Au2TiSn (P4/mmm) by DFT-r2SCAN => imaginary part of the interband dielectric function at 0.5 eV 68, imaginary part of the interband dielectric function at 0.75 eV 70, imaginary part of the interband dielectric function at 1 eV 41, imaginary part of the interband dielectric function at 1.25 eV 34, imaginary part of the interband dielectric function at 1.5 eV 27, imaginary part of the interband dielectric function at 2 eV 22
Cu2Au6Al (P42/mnm) by DFT-r2SCAN => imaginary part of the interband dielectric function at 0.5 eV 97, imaginary part of the interband dielectric function at 0.75 eV 50, imaginary part of the interband dielectric function at 1 eV 30, imaginary part of the interband dielectric function at 1.25 eV 15, imaginary part of the interband dielectric function at 1.5 eV 9.3, imaginary part of the interband dielectric function at 2 eV 5.4
AlZn2Pd5 (I4/mmm) by DFT-r2SCAN => imaginary part of the interband dielectric function at 0.5 eV 42, imaginary part of the interband dielectric function at 0.75 eV 39, imaginary part of the interband dielectric function at 1 eV 30, imaginary part of the interband dielectric function at 1.25 eV 27, imaginary part of the interband dielectric function at 1.5 eV 27, imaginary part of the interband dielectric function at 2 eV 21
TaNbMoCr (F-43m) by DFT-r2SCAN => imaginary part of the interband dielectric function at 3 eV 23, imaginary part of the interband dielectric function at 5 eV 16
dicalcium silicide (Ca2Si) (P63/mmc) by DFT-r2SCAN => imaginary part of the interband dielectric function at 0.5 eV 0.92, imaginary part of the interband dielectric function at 0.75 eV 1.9, imaginary part of the interband dielectric function at 1 eV 3.0, imaginary part of the interband dielectric function at 1.25 eV 5.4, imaginary part of the interband dielectric function at 1.5 eV 9.9, imaginary part of the interband dielectric function at 2 eV 21
Zn2Cu10Y (Fmmm) by DFT-r2SCAN => imaginary part of the interband dielectric function at 0.5 eV 139, imaginary part of the interband dielectric function at 0.75 eV 84, imaginary part of the interband dielectric function at 1 eV 47, imaginary part of the interband dielectric function at 1.25 eV 32, imaginary part of the interband dielectric function at 1.5 eV 20, imaginary part of the interband dielectric function at 2 eV 10
AlNi2Sc (Fm-3m) by DFT-r2SCAN => imaginary part of the interband dielectric function at 3 eV 12, imaginary part of the interband dielectric function at 5 eV 12
MoScGe (P4/nmm) by DFT-r2SCAN => imaginary part of the interband dielectric function at 3 eV 18, imaginary part of the interband dielectric function at 5 eV 7.4
Ni2CuZn (P4/mmm) by DFT-r2SCAN => imaginary part of the interband dielectric function at 0.5 eV 48, imaginary part of the interband dielectric function at 0.75 eV 55, imaginary part of the interband dielectric function at 1 eV 46, imaginary part of the interband dielectric function at 1.25 eV 35, imaginary part of the interband dielectric function at 1.5 eV 26, imaginary part of the interband dielectric function at 2 eV 18
Ga4PdRu2La (R-3m) by DFT-r2SCAN => imaginary part of the interband dielectric function at 0.5 eV 51, imaginary part of the interband dielectric function at 0.75 eV 34, imaginary part of the interband dielectric function at 1 eV 29, imaginary part of the interband dielectric function at 1.25 eV 27, imaginary part of the interband dielectric function at 1.5 eV 19, imaginary part of the interband dielectric function at 2 eV 15
RuW5V6 (Immm) by DFT-r2SCAN => imaginary part of the interband dielectric function at 0.5 eV 72, imaginary part of the interband dielectric function at 0.75 eV 41, imaginary part of the interband dielectric function at 1 eV 39, imaginary part of the interband dielectric function at 1.25 eV 35, imaginary part of the interband dielectric function at 1.5 eV 31, imaginary part of the interband dielectric function at 2 eV 27
Y2In2AlSn3 (Pmmm) by DFT-r2SCAN => imaginary part of the interband dielectric function at 3 eV 12, imaginary part of the interband dielectric function at 5 eV 6.8
CuTaGe (Pnma) by DFT-r2SCAN => imaginary part of the interband dielectric function at 3 eV 15, imaginary part of the interband dielectric function at 5 eV 11
Pd6SnTe (P4/mmm) by DFT-r2SCAN => imaginary part of the interband dielectric function at 0.5 eV 39, imaginary part of the interband dielectric function at 0.75 eV 38, imaginary part of the interband dielectric function at 1 eV 36, imaginary part of the interband dielectric function at 1.25 eV 35, imaginary part of the interband dielectric function at 1.5 eV 33, imaginary part of the interband dielectric function at 2 eV 28
Cu5As2 (Ibam) by DFT-r2SCAN => imaginary part of the interband dielectric function at 3 eV 17, imaginary part of the interband dielectric function at 5 eV 7.9
Ag2Mg3Sr (C2/m) by DFT-r2SCAN => imaginary part of the interband dielectric function at 3 eV 3.9, imaginary part of the interband dielectric function at 5 eV 1.8
Rh3Co (P-6m2) by DFT-r2SCAN => imaginary part of the interband dielectric function at 3 eV 17, imaginary part of the interband dielectric function at 5 eV 5.1
IrTa3N (Cmcm) by DFT-r2SCAN => imaginary part of the interband dielectric function at 3 eV 19, imaginary part of the interband dielectric function at 5 eV 12
Th2TlH4 (I4/mcm) by DFT-r2SCAN => imaginary part of the interband dielectric function at 0.5 eV 21, imaginary part of the interband dielectric function at 0.75 eV 20, imaginary part of the interband dielectric function at 1 eV 20, imaginary part of the interband dielectric function at 1.25 eV 22, imaginary part of the interband dielectric function at 1.5 eV 25, imaginary part of the interband dielectric function at 2 eV 21
Sc2VAl3 (R-3m) by DFT-r2SCAN => imaginary part of the interband dielectric function at 3 eV 13, imaginary part of the interband dielectric function at 5 eV 9.4
HgPtO2 (R-3m) by DFT-r2SCAN => imaginary part of the interband dielectric function at 3 eV 6.9, imaginary part of the interband dielectric function at 5 eV 6.2
ScPt3In2 (Cmmm) by DFT-r2SCAN => imaginary part of the interband dielectric function at 0.5 eV 103, imaginary part of the interband dielectric function at 0.75 eV 43, imaginary part of the interband dielectric function at 1 eV 27, imaginary part of the interband dielectric function at 1.25 eV 21, imaginary part of the interband dielectric function at 1.5 eV 24, imaginary part of the interband dielectric function at 2 eV 22
Sn3GaPt4Ba2 (P-4m2) by DFT-r2SCAN => imaginary part of the interband dielectric function at 3 eV 6.7, imaginary part of the interband dielectric function at 5 eV 6.8
Pt2ZrScSr (I-4m2) by DFT-r2SCAN => imaginary part of the interband dielectric function at 0.5 eV 62, imaginary part of the interband dielectric function at 0.75 eV 36, imaginary part of the interband dielectric function at 1 eV 18, imaginary part of the interband dielectric function at 1.25 eV 16, imaginary part of the interband dielectric function at 1.5 eV 15, imaginary part of the interband dielectric function at 2 eV 15